DFT results

We ran r2SCAN meta-GGA on potassium hexafluorotantalate (KTaF6) [#225] and found that its average Bader charge of K is 0.94 e, its average Bader charge of Ta is 3.30 e and its average Bader charge of F is -0.71 e.
When calcium silver germanide (CaAgGe2) [#11] is calculated with r2SCAN meta-GGA, the lightness in the CIE L*a*b* color space is 72, the CIELAB a* is -2, the CIELAB yellow-blue coordinate b* is -4 and the C* is 5.
We ran r2SCAN meta-GGA on BaAgSn [P63/mmc] and found that its ρ × λ (worst axis) is 63.0 ×10⁻¹⁶ Ω m² and its spin polarization of the current is 1 %.
We ran DFT (PBEsol) on La4In3 [R-3] and found that its net magnetic moment μ is 0.00 μB per atom.
When indium gallium nitride (InGa10N11) [#44] is calculated with r2SCAN meta-GGA, the modulus of rigidity is 105 GPa and the Young's modulus is 266 GPa.
When a neutral vacancy on the Sc sublattice in perovskite Sc3AlN (Sc-rich chemical potentials) is calculated with r2SCAN meta-GGA, the formation energy without structural relaxation is 2.98 eV and the variation of the total magnetic moment is 0.0 Bohr magnetons.
We ran r2SCAN+rVV10 on Fr3Cu2Br7 [I4/mmm] and found that its lightness in the CIE L*a*b* color space is 19, its CIELAB a* is 25, its CIELAB yellow-blue coordinate b* is -18 and its C* is 31.
When scandium gold gallium oxide (Sc4AuGaO) [#63] is calculated with r2SCAN meta-GGA, the DOS at the Fermi level is 0.28 per eV per atom.